First-principles data

| formula | symmetry | method | result |
|---|---|---|---|
| V5CuSi2 | P-4m2 | r²SCAN | conventional cell volume (8 atoms) 101.4 Å³ |
| rocksalt CaS | Fm3̄m | GGA-PBE | volume of the conventional unit cell 186.9 Å³; number of atoms in the cell 8 |